According to DFT-PBEsol, Rb2TlInBr4 (space group P2/m) has a cell volume V of 300.0 Å³ and a number of formula units Z of 1.
According to DFT-r2SCAN, Ba4Sn2Bi5 (space group P2/m) has a cell volume V of 421.2 Å³, a number of atoms in the cell of 11 and a volume per atom of 38.29 Å³.
According to DFT-r2SCAN, EuPtTiTe5 (space group Cmmm) has a cell volume V of 545.8 Å³ and a number of atoms in the cell of 16.
According to r2SCAN+U, CuNi3O4 (space group C2/m) has a cell volume V (16 atoms) of 149.1 Å³ and a volume per atom of 9.320 Å³.
At the DFT-HSE06 level, NaGeSb (space group P63mc) shows a cell volume V (Z = 2) of 167.9 Å³.
At the PET-OMAD-S (machine-learned potential) level, Al2Te4Se (space group I4/m) shows a cell volume V (14 atoms) of 406.7 Å³.
According to optB88-vdW, Pd3Zn (space group P-6m2) has a cell volume V (Z = 1) of 59.86 Å³.
According to DFT (LDA), TaNb5N6 (space group Cm) has a cell volume V of 252.1 Å³ and a number of formula units Z of 2.
At the DFT-PBEsol level, V9MoW (space group Cm) shows a cell volume V of 296.5 Å³ and a number of atoms in the cell of 22.
According to PET-MAD-S 1.6 (machine-learned potential), InGaBAs3 (space group P3m1) has a cell volume V of 128.5 Å³ and a number of formula units Z of 1.
At the DFT-r2SCAN level, Sc6UN8 (space group Fm-3m) shows a cell volume V of 759.6 Å³ and a number of atoms in the cell of 60.
According to r2SCAN+rVV10, CsPrCdTe3 (space group Cmcm) has a cell volume V of 929.3 Å³, a number of formula units Z of 4 and a volume per atom of 38.72 Å³.
At the MACE-MPA-0 (machine-learned potential) level, zinc-blende AlAs (space group F-43m) shows a cell volume V of 187.0 Å³, a number of atoms in the cell of 8 and a volume per atom of 23.37 Å³.
According to DFT-PBEsol, MgSnPSb (space group I212121) has a cell volume V of 465.1 Å³ and a number of formula units Z of 4.
According to DFT (LDA), chalcopyrite CdSnAs2 (space group I-42d) has a cell volume V of 431.5 Å³ and a number of atoms in the cell of 16.
According to MEAM (force field), hcp iridium (space group P63/mmc) has a cell volume V (2 atoms) of 28.34 Å³.
At the PET-MAD-S 1.6 (machine-learned potential) level, NbMo3 (space group Cmmm) shows a cell volume V of 130.3 Å³, a number of atoms in the cell of 8 and a volume per atom of 16.28 Å³.
At the PET-OMat-S (machine-learned potential) level, IrRh3 (space group P4/mmm) shows a cell volume V (4 atoms) of 56.62 Å³.
At the r2SCAN+rVV10 level, Pb2BiF4 (space group R3m) shows a cell volume V (hexagonal axes, Z = 6) of 850.1 Å³.
According to DFT-r2SCAN, MgLa2Zn (space group P4/mmm) has a cell volume V of 115.4 Å³, a number of formula units Z of 1 and a volume per atom of 28.85 Å³.
According to SevenNet-0 (machine-learned potential), FeCoPdMn (space group Pmmm) (remark: doubtful: it relaxed to a cell whose proportions differ from the given one's by over 8%) has a cell volume V (Z = 1) of 48.91 Å³ and a volume per atom of 12.23 Å³.
At the MS2 level, SrCoO6Br (space group P312) shows a cell volume V of 112.9 Å³ and a number of formula units Z of 1.
At the DFT-PBE level, MgZn4S4Se (space group R3m) shows a cell volume V (hexagonal axes) of 642.1 Å³ and a number of atoms in the cell of 30.
At the PET-OMat-S (machine-learned potential) level, VMo3N2 (space group C2/m) shows a cell volume V of 285.1 Å³, a number of atoms in the cell of 24 and a volume per atom of 11.88 Å³.